According to r²SCAN+rVV10, the (10-119) surface of Sb16Te3 (R-3m) (ending in Sb16Te3 over Sb16Te3) has a scalar surface stress ½ Tr f (positive if tensile) of 0.0 N/m.

At the r²SCAN+rVV10 level, the (010) surface of Rb2AgAsS4 (P-1) (ending in Rb over S) shows a scalar surface stress ½ Tr f (positive if tensile) of 0.1 N/m.